Compound	Space group	Functional	Result
monoclinic Zr3In2Te6	C2/m	DFT (r2SCAN)	unit cell volume (22 atoms) 697.2 Å³
MgAgZn2Se4	C2	DFT (r2SCAN)	volume of the conventional unit cell (16 atoms) 391.6 Å³
monoclinic ordered GeS0.5Se1.5	C2	DFT (r2SCAN)	unit cell volume (12 atoms) 326.9 Å³
SiSe	Fm-3m	vdW-DF	unit cell volume 181.6 Å³; number of formula units Z 4
rhombohedral Ba4Al6O14	R3m	DFT (r2SCAN)	unit-cell volume (hexagonal axes) 1238 Å³; number of atoms in the cell 72; volume per atom 17.19 Å³
cubic Ga3CoSc	Pm-3m	DFT (r2SCAN)	unit cell volume 225.6 Å³; number of formula units Z 3
rhombohedral SnBi2PbO6	R3	MACE-MPA-0+D3(BJ) (machine-learned potential)	unit cell volume (hexagonal axes) 475.0 Å³; number of formula units Z 3
orthorhombic OsTi3	Immm	DFT (r2SCAN)	volume of the unit cell 126.1 Å³; number of atoms in the cell 8; volume per atom 15.76 Å³
La4SeO3	Pm-3m	DFT (r2SCAN)	volume of the conventional unit cell 163.7 Å³; number of formula units Z 1
tetragonal AuCuK2I6	I4/mmm	DFT (r2SCAN)	unit cell volume (20 atoms) 786.3 Å³
B2 FeCo	Pm-3m	BLYP	volume of the conventional unit cell 24.22 Å³; number of formula units Z 1
BaAg2S2	P-3m1	DFT (r2SCAN)	conventional cell volume 120.5 Å³; number of atoms in the cell 5
tetragonal bismuth chloride oxide	P4/nmm	DFT (LDA)	unit cell volume (Z = 2) 108.1 Å³; volume per atom 18.02 Å³
hexagonal NbSnS2	P63/mmc	DFT (r2SCAN)	volume of the unit cell 169.4 Å³; number of formula units Z 2; volume per atom 21.17 Å³
Ti2AgNiAl2	P-6m2	EAM (force field)	cell volume V (Z = 1) 101.3 Å³
orthorhombic Al2GaAs3	Pmn21	PET-OMAD-S (machine-learned potential)	unit cell volume (Z = 2) 274.2 Å³
monoclinic Be2NaKF6	C2/c	r²SCAN+rVV10	unit cell volume 479.2 Å³; number of atoms in the cell 40
rhombohedral InScS3	R3c	PET-OMat-S (machine-learned potential)	volume of the unit cell (hexagonal axes) 665.4 Å³; number of formula units Z 6; volume per atom 22.18 Å³
tetragonal Fe2VSc	P4/mmm	DFT (PBEsol)	unit cell volume 51.43 Å³; number of formula units Z 1
Tb2Ge2O7	Fd-3m	DFT (r2SCAN)	volume of the unit cell 983.8 Å³; number of atoms in the cell 88
trigonal HgHf3B5H	P-3m1	DFT (r2SCAN)	volume of the conventional unit cell (20 atoms) 224.2 Å³; volume per atom 11.21 Å³
6R-TaS2	R3m	r²SCAN+D3(BJ)	unit cell volume (hexagonal axes) 345.4 Å³; number of atoms in the cell 18
BaSr3Te4	P4/mmm	rev-vdW-DF2	unit cell volume 309.5 Å³; number of formula units Z 1
orthorhombic TiWO4	Cmmm	DFT (PBE)	conventional cell volume (Z = 2) 132.9 Å³